{"compound": "orthorhombic Al₂GeO₅", "space_group": "Pmmn", "method": "HSE06", "net moment per formula unit [μB]": 0.00}
{"compound": "Sc8C4S2IBr", "space_group": "Pmm2", "method": "r2SCAN", "total magnetic moment [μB per formula unit]": 0.00}
{"compound": "CrTi7(CO3)16", "space_group": "P-1", "method": "r2SCAN", "remark": "the magnetic order is undecided", "net magnetic moment [μB per formula unit]": 2.00}
{"compound": "Na2Ag3Sb5Te10", "space_group": "C2/m", "method": "r2SCAN", "total spin moment [μB per formula unit]": 0.00}
{"compound": "triclinic Ca₂OSe", "space_group": "P-1", "method": "r2SCAN", "net magnetic moment [μB per formula unit]": 0.00}
{"compound": "monoclinic KGaRuO₄", "space_group": "C2", "method": "PBE", "total spin moment [μB/formula unit]": 0.00}
{"compound": "orthorhombic Zn₃TeS₂", "space_group": "Imm2", "method": "r2SCAN", "total spin moment per formula unit [μB]": 0.00}
{"compound": "trigonal LiRuF₆", "space_group": "P312", "method": "r2SCAN+SOC", "remark": "another spin order may be lower", "total magnetic moment [μB/formula unit]": 2.99}
{"compound": "hexagonal LaCuSi", "space_group": "P6₃/mmc", "method": "PBEsol", "magnetic moment [μB per formula unit]": 0.00}
{"compound": "CdI2-type ZrSe₂", "method": "r2SCAN+D4", "net moment per formula unit [μB]": 0.00}
{"compound": "MnAlSn", "space_group": "P4/nmm", "method": "r2SCAN", "total spin moment per formula unit [μB]": 0.00}
{"compound": "Cr2Fe3NiPt2", "space_group": "Pm", "method": "r2SCAN", "magnetic moment [μB per formula unit]": 2.4}
{"compound": "hexagonal Ba₂SnO₃", "space_group": "P6₃", "method": "r2SCAN", "magnetic moment [μB per formula unit]": 0.00}
{"compound": "K2FeSe2O6", "space_group": "R-3m", "method": "r2SCAN", "remark": "other calculations of this phase find no net moment", "total spin moment per formula unit [μB]": 4.00}
{"compound": "rhombohedral LaInO₂", "space_group": "R-3m", "method": "r2SCAN", "net moment per formula unit [μB]": 0.00}
{"compound": "orthorhombic AuGa", "space_group": "Pnma", "method": "r2SCAN+rVV10", "net moment per formula unit [μB]": 0.00}
{"compound": "tetragonal Ba₂RuVO₆", "space_group": "P4/mmm", "method": "PBE", "remark": "another spin order may be lower", "magnetic moment [μB per formula unit]": 1.47}
{"compound": "Heusler Ni2VSn", "space_group": "Fm-3m", "method": "B3LYP", "remark": "in its own antiferromagnetic order", "magnetic moment [μB/formula unit]": 0.00}
{"compound": "tetragonal Ag₂CdGeSe₄", "space_group": "I-4", "method": "HSE06", "magnetic moment per formula unit [μB]": 0.00}
{"compound": "orthorhombic RaLaEuZnO₅", "space_group": "Fmmm", "method": "r2SCAN", "magnetic moment per formula unit [μB]": 6.00}
{"compound": "rhombohedral In₂Ga₂Te₃", "space_group": "R-3m", "method": "rev-vdW-DF2", "magnetic moment [μB/formula unit]": 0.00}
{"compound": "tetragonal EuRh₂Si₂", "space_group": "I4/mmm", "method": "PBE", "net magnetic moment [μB/formula unit]": 6.86}
{"compound": "cubic Ni₂CoSe₄", "space_group": "Fd-3m", "method": "r2SCAN", "net magnetic moment [μB per formula unit]": 0.59}
{"compound": "tetragonal MgMn₂Ni₉", "space_group": "P4/mmm", "method": "r2SCAN", "net magnetic moment per f.u. [Bohr magnetons]": 11.92}